DFT results

Q: What does r2SCAN with spin–orbit coupling give for negative charge carriers (e⁻) in rhombohedral Sn$_{2}$Ni$_{2}$NbSc (No. 160) (remark: The undoped crystal's own electrons and holes change the coefficient by 10 μV/K or more up to 10¹⁹ per cm³ at 600 K and up to 10²⁰ at 900 K, and the second set's often at heavier doping and lower temperature too. Those values hang on the gap, and on giving electrons and holes the same relaxation time. HSE06 gives these bands a gap of 0.60 eV)?
A: The highest power factor over relaxation time (300 K) is 20 ×10¹⁰ W/(m K² s), the highest power factor over relaxation time (600 K) is 46 ×10¹⁰ W/(m K² s) and the highest power factor over relaxation time (900 K) is 65 ×10¹⁰ W/(m K² s).

Q: What does r2SCAN+rVV10 give for monoclinic PuRb$_{3}$Sb$_{2}$Te$_{6}$ (No. 12)?
A: The formation energy is -0.9 eV per atom.